First-principles data

[r2SCAN+U+rVV10] AgFe2Cl6 (C2): saturation magnetic polarisation Js = 0.052 T
[r2SCAN+rVV10] UBr3F (C2/m): in-plane effective mass of holes = 11 mₑ, hole density-of-states effective mass = 7.4 mₑ, NV (300 K) = 5.1e+20 cm^-3, energy offset ΔE to the next same-spin valence band = 0.00 eV, energy distance to the opposite-spin VBM = 1.16 eV
[r²SCAN] CaAs2O6 (P63/mcm), at 600 K: lattice thermal conductivity along the a axis = 11 W/(m K), lattice thermal conductivity along the b axis = 11 W/(m K), c-axis phonon thermal conductivity kph = 4.0 W/(m K)
[PBEsol] BaH2SiP4O14 (P-1), Ge-for-P substitution (Ge(P)) (site 2 of 2), 1 in 8: ΔE_sub = 4.97 eV
[r²SCAN] LaPdAg2 (Cmcm): Tc (μ* = 0.10) = 0.00 K, Tc (μ* = 0.16) = 0.00 K
[r²SCAN] Pd6GaAl (Cmmm): aluminum 3p occupation number per atom = 1.9, centre of gravity of the occupied Al 3p states with respect to the Fermi energy = -3.86 eV
[r2SCAN+rVV10] Ni2AgCuIn2 (P3m1), -2% biaxial strain in the (11-20) plane (remark: doubtful): total energy per atom referenced to zero strain = 7.678 meV atom⁻¹
[r2SCAN+U] Ag2NiInF7 weberite: electron effective mass along [100] = 0.49 mₑ, electron effective mass along b = 0.51 mₑ, conduction-band effective mass along c = 0.53 mₑ
[SCAN] Cd2SeTe (R3m) (remark: doubtful: it includes the strain energy of another functional's geometry): E_form = -0.57 eV per atom
[r²SCAN] Yb3Pd4Ge4 (Immm): net magnetization = 0.06 μB/atom
[r2SCAN+rVV10 with HSE06 band edges] Fm-3m Rb2PtCl6(111) on Fm-3m CaF2(111): hole barrier from the film into the substrate = 1.99 eV, electron barrier from the substrate into the film = -4.49 eV
[r²SCAN] PbY6O12 (P-1): NV (300 K) = 1.9e+20 cm^-3, energy offset ΔE to the next same-spin valence band = 0.00 eV, energy distance to the opposite-spin VBM = 0.03 eV